Crystal & Space group & System & Theory & Result \\
\hline
La$_{3}$NbO$_{7}$ (lanthanum niobium oxide) & C222$_{1}$ & (011) facet, terminated by O over O and O & r²SCAN & shift of the outer O atoms toward the vacuum, relative to the slab midplane -0.11 Å \\
LiMn3Se2S4 & P-3m1 & - & r2SCAN+SOC & total spin magnetisation (μ₀M_spin) 0.65 T \\